{"formula": "CaO (quicklime)", "sg": "P63/mmc", "xc": "r2SCAN", "minimum optical phonon frequency ω_min at the Γ point (imaginary modes negative) [1/cm]": 186.4, "α_V/3 (300 K) [10⁻⁶/K]": 12.07, "linear thermal expansion coefficient perpendicular to the c axis at 300 K [10⁻⁶/K]": 12.32, "α_c at 300 K [10⁻⁶/K]": 11.56, "Grüneisen γ(300 K)": 1.609, "Cp (300 K) [J/(mol K)]": 42.58, "experiment": "CaO (Fm-3m): heat capacity 42.8 J/(mol K); CaO (NaCl type, Fm-3m): linear thermal expansion coefficient 13.6 10⁻⁶/K (mean coefficient on heating, labelled alpha-1000); CaO (lime, Fm-3m): Grüneisen parameter 1.19 (298 K); CaO (rock salt, Fm-3m): linear thermal expansion coefficient 13.8 10⁻⁶/K"}
{"formula": "Pt6Sn2B", "sg": "C2/m", "xc": "r2SCAN", "E_above_hull [meV/atom]": 79, "cohesive energy E_c [eV atom⁻¹]": 5.53, "N(E_F) [per eV per atom]": 0.28, "bare linear specific-heat coefficient γ_b [mJ/(mol K²)]": 5.85, "theoretical density [g/cm3]": 16.26, "spin-orbit-corrected formation energy per atom [eV atom⁻¹]": -0.281}